Crystal & Space group & Functional & Volume per atom [Å³/atom] \\
\hline
NbRhCo3Ni & R3m & PET-OMat-S (machine-learned potential) & 12.4 \\
K₂HgCdF₆ & P2₁/c & r2SCAN & 16.7 \\
SrAg₂Al₂ & P4/nmm & r2SCAN & 22.0 \\
CsTlIn₂I₄ & P2/m & r2SCAN & 46.9 \\